Simulation summary

| crystal | space group | functional | result |
|---|---|---|---|
| Ba2ZnIn4Ga3 | P-4m2, No. 115 | r²SCAN | V_zz at the Ba nucleus 3.78 ×10²¹ V/m²; η_Q(Ba) 0.60; magnitude of C_Q(Ba) 21.6 MHz; highest Ba NQR frequency 11.4 MHz; V_zz at the Zn nucleus -4.19 ×10²¹ V/m²; η_Q(Zn) 0.00 |
| CsBaAsS4 | Pnma, No. 62 | r2SCAN+rVV10 | V_zz at the Cs nucleus -5.91 ×10²¹ V/m²; η_Q(Cs) 0.66; magnitude of C_Q(Cs) 0.490 MHz; highest Cs NQR frequency 0.100 MHz; V_zz at the Ba nucleus -6.75 ×10²¹ V/m²; η_Q(Ba) 0.34 |
| UMn2Al10 | Cmcm, No. 63 | r²SCAN | V_zz at the Mn nucleus 1.29 ×10²¹ V/m²; η_Q(Mn) 0.39; magnitude of C_Q(Mn) 10.3 MHz; highest Mn NQR frequency 3.00 MHz |
| wolframite-type FeVO4 | - | r2SCAN+U | V_zz at the Fe nucleus -3.29 ×10²¹ V/m²; η_Q(Fe) 0.88; V_zz at the V nucleus 3.95 ×10²¹ V/m²; η_Q(V) 0.62; magnitude of C_Q(V) 4.97 MHz; highest V NQR frequency 1.02 MHz |
| Zr4BiSbAs2 | P-6m2, No. 187 | r²SCAN | V_zz at the Bi nucleus -11.7 ×10²¹ V/m²; η_Q(Bi) 0.00; magnitude of C_Q(Bi) 120 MHz; highest Bi NQR frequency 19.9 MHz; V_zz at the Sb nucleus -4.66 ×10²¹ V/m²; η_Q(Sb) 0.00 |
| La7FeBr12 | R-3, No. 148 | r2SCAN+rVV10 | V_zz at the Fe nucleus -2.97 ×10²¹ V/m²; η_Q(Fe) 0.04 |
| Y4Ga3Si | Pmm2, No. 25 | r²SCAN | V_zz at the Si nucleus -1.94 ×10²¹ V/m²; η_Q(Si) 0.76 |
| InSnCl3 | R3c | r2SCAN+rVV10 | V_zz at the Cl nucleus 9.24 ×10²¹ V/m²; η_Q(Cl) 0.33; magnitude of C_Q(Cl) 18.3 MHz; highest Cl NQR frequency 9.29 MHz |
| C8H6Br3NO | Pca21, No. 29 | r2SCAN+rVV10 | V_zz at the O nucleus -14.3 ×10²¹ V/m²; η_Q(O) 0.30; magnitude of C_Q(O) 8.86 MHz; highest O NQR frequency 2.61 MHz; V_zz at the N nucleus -6.99 ×10²¹ V/m²; η_Q(N) 0.41 |
| TiI3Br | P21/m | r2SCAN+rVV10 | V_zz at the Ti nucleus -0.71 ×10²¹ V/m²; η_Q(Ti) 0.34; magnitude of C_Q(Ti) 4.22 MHz; highest Ti NQR frequency 0.893 MHz; V_zz at the Br nucleus 11.3 ×10²¹ V/m²; η_Q(Br) 0.04 |
| C14H10ClNO6 | P-1, No. 2 | r2SCAN+rVV10 | V_zz at the N nucleus -7.37 ×10²¹ V/m²; η_Q(N) 0.31; magnitude of C_Q(N) 3.64 MHz; highest N NQR frequency 3.01 MHz; V_zz at the Cl nucleus 35.1 ×10²¹ V/m²; η_Q(Cl) 0.09 |
| Zr4VNi4P4 | I4/m, No. 87 | r²SCAN | V_zz at the P nucleus 2.53 ×10²¹ V/m²; η_Q(P) 0.45 |
| NaTl2YCl6 | P21/c, No. 14 | r2SCAN+rVV10 | V_zz at the Y nucleus -0.46 ×10²¹ V/m²; η_Q(Y) 0.55 |
| Ba3YNb2O9 | P-3m1, No. 164 | r²SCAN | V_zz at the Y nucleus -2.08 ×10²¹ V/m²; η_Q(Y) 0.00; V_zz at the Nb nucleus 0.38 ×10²¹ V/m²; η_Q(Nb) 0.00; magnitude of C_Q(Nb) 2.96 MHz; highest Nb NQR frequency 0.493 MHz |
| BaRh2(SeO3)4 | P2/c, No. 13 | r²SCAN | V_zz at the Ba nucleus -6.35 ×10²¹ V/m²; η_Q(Ba) 0.10; magnitude of C_Q(Ba) 36.2 MHz; highest Ba NQR frequency 18.1 MHz |
| CsY(SeO3)Cl2 | P21/c, No. 14 | r2SCAN+rVV10 | V_zz at the Cs nucleus -6.69 ×10²¹ V/m²; η_Q(Cs) 0.94; magnitude of C_Q(Cs) 0.555 MHz; highest Cs NQR frequency 0.108 MHz; V_zz at the Y nucleus 5.04 ×10²¹ V/m²; η_Q(Y) 0.87 |